r²SCAN+rVV10 gives stannite Cu$_2$ZnGeTe$_4$ a bulk modulus of 57 GPa.
r²SCAN predicts that NpCu4Al8 [I4/mmm] (+1.5% biaxial strain in the (001) plane) has a density of states within about 0.4 eV of the Fermi level of 0.421 states/eV per atom, a spin polarisation near the Fermi level of 41.76 %, an energy relative to the unstrained cell of 5.481 meV/atom and a mean in-plane stress, positive in tension of 3.737 GPa.
r²SCAN predicts that the titanium vanadium sulfide Ti$_3$VS$_6$ [R-3] has a quadrupole coupling size (S) of 2.81 MHz and a highest NQR line (S) of 1.53 MHz.
r²SCAN+rVV10 gives Ba$_2$PoI$_2$ [P-3m1] a hole mass (in the ab plane) of 1.5 m_e and a hole mass (along c) of 4.7 m_e.
HSE06 + spin-orbit coupling predicts that electrons as charge carriers in SrCuScTe$_2$S [Cmcm] has a Seebeck coefficient at 900 K (doping 1e+18 per cm³) of -514 μV/K, a Seebeck coefficient at 900 K (doping 1e+19 per cm³) of -354 μV/K, a Seebeck coefficient at 900 K (doping 1e+20 per cm³) of -174 μV/K and a Seebeck coefficient at 900 K (doping 1e+21 per cm³) of -65 μV/K.
SevenNet-0 (machine-learned potential) gives YInSSe [R3m] a formation energy of -1.37 eV per atom.
r²SCAN+U gives the zirconium tungsten oxide ZrWO$_5$ [P4/n] a static dielectric constant of 17.5.
LDA gives inyoite (CaB$_3$O$_3$(OH)$_5$·4H$_2$O) an isotropic shear modulus of 24.1 GPa, an isotropic Young's modulus of 61.9 GPa, an isotropic Poisson's ratio of 0.282, an elastic constant C11 of 89.2 GPa, an elastic constant C12 of 27.7 GPa and an elastic constant C13 of 30.7 GPa.
r²SCAN gives the (010) surface of NaYI4 [P2/c] a surface ionization energy of 6.47 eV.
r²SCAN gives the copper magnesium fluoride CuMgF$_6$ [R-3] a shear modulus of 32.2 GPa, a Young's modulus of 76.7 GPa, a Poisson ratio of 0.19, a density of 3.71 g/cm³, a hydrostatic bulk modulus of 37.5 GPa and a universal anisotropy index of 3.0.
r²SCAN + spin-orbit coupling predicts that the copper indium telluride CuInTe$_2$ [I-42d] (remark: The undoped crystal's own electrons and holes change the coefficient by 10 μV/K or more up to 10¹⁸ per cm³ at 600 K and up to 10¹⁹ at 900 K, and the second set's often at heavier doping and lower temperature too. Those values, of which some even have their sign reversed, hang on the gap, and on giving electrons and holes the same relaxation time. r2SCAN usually makes a gap too narrow. HSE06 gives these bands a gap of 0.80 eV) has a undoped conductivity over relaxation time (a, 300 K) of 0.0030 ×10¹⁸ per Ω m s, a undoped conductivity over relaxation time (a, 600 K) of 0.14 ×10¹⁸ per Ω m s, a undoped conductivity over relaxation time (a, 900 K) of 0.61 ×10¹⁸ per Ω m s, a undoped conductivity over relaxation time (c, 300 K) of 0.0026 ×10¹⁸ per Ω m s, a undoped conductivity over relaxation time (c, 600 K) of 0.12 ×10¹⁸ per Ω m s and a undoped conductivity over relaxation time (c, 900 K) of 0.50 ×10¹⁸ per Ω m s.
r²SCAN gives the Sr-Rh-Zn-In compound SrRhZnIn [R3m] a states at the Fermi level per eV per atom of its element (Sr 4d) of 0.59, a states at the Fermi level per eV per atom of its element (Rh 4d) of 0.66, a states at the Fermi level per eV per atom of its element (Zn 3d) of 0.015, a states at the Fermi level per eV per atom of its element (In 5s) of 0.046 and a states at the Fermi level per eV per atom of its element (In 5p) of 1.27.
r²SCAN gives the zinc gold fluoride ZnAuF$_5$ [P-1] a highest phonon frequency of 643 cm-1, a highest longitudinal phonon frequency at gamma of 643 cm-1, a mean phonon frequency of 266 cm-1, a Debye temperature of the mean phonon frequency of 509 K, a widest phonon gap of 135 cm-1 and a zero point energy of 49.4 meV/atom.
r²SCAN+rVV10 gives F-43m CuI(110) on P-4m2 InGaAs2(100) [zincblende (110)] (remark: not checked against measurements) a valence offset (film less substrate) of 0.22 eV and a conduction offset (film less substrate) of 1.52 eV.
r²SCAN+rVV10 predicts that the potassium tin bromide K$_2$SnBr$_6$ [P2$_1$/c] has a bulk over shear modulus of 2.63, a longitudinal sound speed of 2.45 km/s, a transverse sound speed of 1.23 km/s, a mean sound speed of 1.38 km/s, a Debye temperature of 129 K and a minimum lattice thermal conductivity of 0.27 W/(m K).
HSE06 gives Lu3TaO7 [C2221] a calculated band gap of 5.05 eV.
r²SCAN predicts that Al2GeO4 [Ama2] (at 300 K) has a median free path (heat carriers) of 64 nm, a median speed (heat carriers) of 3.2 km/s and a median lifetime (heat carriers) of 18 ps.
HSEsol predicts that BaCaGa4O8 [P-31m] has a formation energy of -2.40 eV per atom.
r²SCAN predicts that Cs4Ga5Al [C2] has a distance to the next valence band of 0.48 eV.
PET-OMat-S (machine-learned potential) gives the Rb-Cs-Ag-Bi compound Rb$_3$CsAg$_2$Bi$_2$ [Pm] (remark: without LO-TO splitting) a highest zone-center phonon frequency of 153 cm⁻¹.
HSE06 gives Mg on Al's site next to N on O's site in theta-Al2O3 [C2/m] (remark: Mg_Al–N_O(+3) has rearranged away from the named sites; the host may rearrange around Mg_Al–N_O(+3)) a binding energy (positive if they attract) (Fermi level at the valence band's top) of 1.22 eV.
r²SCAN gives the (0001) surface of Ca3Cu2Zn2P4 [P-3m1] (ending in Zn over P) a surface energy of 0.58 J/m².
PET-MAD-S 1.6 (machine-learned potential) gives the gallium aluminum bismuth antimonide GaAlBiSb [Cc] a bulk modulus of 47 GPa.
HSE06 + spin-orbit coupling gives electrons as charge carriers in L21 Ru$_2$TiSi a highest power factor over relaxation time (300 K) of 8.0 ×10¹⁰ W/(m K² s), a highest power factor over relaxation time (600 K) of 22 ×10¹⁰ W/(m K² s) and a highest power factor over relaxation time (900 K) of 54 ×10¹⁰ W/(m K² s).
r²SCAN predicts that the osmium arsenide Os$_3$As$_2$ [P-3m1] (+3% [0001]/[11-20] shear strain) has a lowest optical phonon at the zone centre (negative if imaginary) of 76.80 cm⁻¹.
HSE06 predicts that the Lu-Ni compound LuNi$_2$ [Fd-3m] (in the unit cell of ScNi$_2$) has a net magnetic moment of 0.02 μB per atom.
PET-MAD-S 1.6 (machine-learned potential) gives the cesium thallium arsenide Cs$_4$TlAs$_3$ [Pmm2] a shear modulus (Hill average) of 6.94 GPa, a Young's modulus (Hill average) of 18.32 GPa, a Poisson's ratio (Hill average) of 0.320, a longitudinal speed of sound in a polycrystal of 2.322 km/s, a transverse speed of sound in a polycrystal of 1.194 km/s and an elastic Debye temperature of 115.5 K.
r²SCAN gives the Na-Au-Ga compound NaAu$_2$Ga$_4$ [Pnma] an absorption of a small sphere in water (400 to 700 nm) of 14 μm²/μm³ and an absorption of a small sphere in water (700 to 1350 nm) of 3.4 μm²/μm³.
r²SCAN+rVV10 predicts that cubic YZn(100) on top of cubic SrTiO$_3$(100) has a shortest distance across of 2.34 Å and an interface dipole of -0.674 eV.
r²SCAN+rVV10 gives C$_{10}$H$_{12}$S$_4$ [P-1] an elastic constant (C11) of 35.9 GPa, an elastic constant (C12) of 3.5 GPa, an elastic constant (C13) of 13.9 GPa, an elastic constant (C22) of 25.4 GPa, an elastic constant (C23) of 6.4 GPa and an elastic constant (C33) of 20.8 GPa.
r²SCAN gives the rubidium potassium thallium hydride Rb$_3$KTl$_2$H$_6$ [P-3m1] an electron mass (in the ab plane) of 0.41 m_e and an electron mass (along c) of 0.42 m_e.
r²SCAN with HSE06 band edges predicts that the C$_{As}$ defect in chalcopyrite BeSiAs$_2$ [I-42d] (growth conditions giving the lowest defect formation energy) has a formation energy with Fermi level in mid gap of 1.60 eV.